Simulation summary

r2SCAN+U+rVV10 gives Al2TiBr8 in C2/c, No. 15 an elastic constant (C44) of 7.2 GPa, an elastic constant (C55) of 10.1 GPa, an elastic constant (C66) of 6.6 GPa, an elastic constant (C15) of -6.4 GPa, an elastic constant (C25) of -1.0 GPa and an elastic constant (C35) of -3.8 GPa. r²SCAN predicts that ordered AgIn0.5Ga0.5S2 in I-4, No. 82 has an elastic constant (C16) of 0.3 GPa. r²SCAN gives SrCaAgGa in Amm2, No. 38 an elastic constant (C44) of 13.6 GPa, an elastic constant (C55) of 16.8 GPa and an elastic constant (C66) of 17.6 GPa. r2SCAN+rVV10 predicts that La3MgO in Pmmm, No. 47 has an elastic constant (C44) of 26.7 GPa, an elastic constant (C55) of 16.5 GPa and an elastic constant (C66) of 35.7 GPa.